Calculated properties

formula	symmetry	functional	resistivity times mean free path [10⁻¹⁶ Ω m²]	resistivity times mean free path, along the best axis [10⁻¹⁶ Ω m²]	resistivity times mean free path, along the worst axis [10⁻¹⁶ Ω m²]	spin polarisation of the current, negative for the minority spin [%]
Ti2Ge3Si	C2221	r2SCAN meta-GGA	14.4	12.1	16.3	0.00